Computed values

Calculations on NaSr2Fe2O6 (No. 139) with DFT (r2SCAN) yield a unit cell volume (Z = 2) of 278.1 Å³ and a volume per atom of 12.64 Å³.
With SevenNet-0 (machine-learned potential), we obtain for CoPd4Al5 (No. 123) a unit cell volume (Z = 1) of 140.1 Å³ and a volume per atom of 14.01 Å³.
With DFT (r2SCAN), we obtain for Be4TeO7 (No. 216) a unit cell volume of 435.8 Å³, a number of atoms in the cell of 48 and a volume per atom of 9.080 Å³.
With MACE-MPA-0+D3(BJ) (machine-learned potential), we obtain for SrTiO3 (R3m) a unit cell volume (hexagonal axes, Z = 3) of 181.0 Å³.
With DFT (r2SCAN), we obtain for Li4GaOsO6 (No. 5) a unit cell volume (24 atoms) of 214.6 Å³.
Calculations on F-type samarium pyrosilicate with DFT (r2SCAN) yield a unit cell volume (Z = 4) of 594.9 Å³.
Calculations on NbW2Te6 (No. 8) with r2SCAN+rVV10 yield a unit cell volume (Z = 2) of 467.7 Å³.
Calculations on AuGa (No. 62) with DFT (r2SCAN) yield a unit cell volume of 141.9 Å³ and a number of atoms in the cell of 8.